Simulation summary

formula; space group; method; remark; ratio of bulk modulus to shear modulus; speed of sound (longitudinal) [km s⁻¹]; transverse sound velocity [km s⁻¹]; mean sound velocity v_m [km s⁻¹]; θ_D [K]; minimum lattice contribution to the thermal conductivity [W/m·K]
Ca2La3Sb3; P63/mcm; r2SCAN+rVV10; metallic, and in good metals electrons carry most of the heat; 1.73; 4.01; 2.29; 2.54; 239; 0.48
Hg4CdTe5; P3m1, No. 156; r2SCAN+rVV10; -; 3.35; 2.83; 1.31; 1.48; 135; 0.28
NaB(OH)4 (sodium tetrahydroxyborate); P2_12_12_1, No. 19; r2SCAN meta-GGA; -; 2.06; 5.51; 2.99; 3.34; 494; 1.6
Zr2Rh2Ga3; C2/m, No. 12; r2SCAN meta-GGA; metallic, and in good metals electrons carry most of the heat; 2.28; 5.36; 2.82; 3.15; 367; 0.93
DyPd2Ge; Pnma, No. 62; r2SCAN meta-GGA; metallic, and in good metals electrons carry most of the heat; 2.80; 4.31; 2.12; 2.38; 270; 0.69
Y2PtAl6Ge4; R-3m; r2SCAN meta-GGA; metallic, and in good metals electrons carry most of the heat; 1.65; 5.51; 3.19; 3.54; 388; 0.90
Nb2VMo8; P1, No. 1; r2SCAN meta-GGA; metallic, and in good metals electrons carry most of the heat; 2.36; 6.35; 3.30; 3.70; 439; 1.1
InOCl; Pmmn; r2SCAN+rVV10; -; 1.54; 3.84; 2.27; 2.51; 278; 0.65